Simulation summary

PBEsol+DMFT gives TiCuAl6 (space group P4/mmm) a γ_el of 11.192 mJ/(mol K²). PBEsol+DMFT predicts that IrCo3Ni3 intermetallic (space group No. 160) has a γ_el of 89.74 mJ/(mol K²). PBEsol+DMFT predicts that KMoBr6 (potassium molybdenum bromide) (space group No. 166) has a γ_el of 54.032 mJ/(mol K²). PBEsol+DMFT gives Zr3Nb3Au2 (space group R32) a γ_el of 7.848 mJ/(mol K²).